First-principles data

Compound & Space group & Method & Result \\
\hline
Ni2Co2RuSi10 & R-3m, no. 166 & SevenNet-0 (machine-learned potential) & cell volume V (hexagonal axes) 607.8 Å³; number of formula units Z 3 \\
Sc2CH2 & I-4m2, no. 119 & PET-OMAD-S (machine-learned potential) & conventional cell volume 169.1 Å³; number of formula units Z 2; volume per atom 16.91 Å³ \\